DFT results

TaNbW10 (P-1) | rVV10 (remark: doubtful: it includes the strain energy of another functional's geometry) | excess enthalpy over a mechanical mixture of C2/m TaW₅ and C2/m NbW₅: 0.187 meV atom⁻¹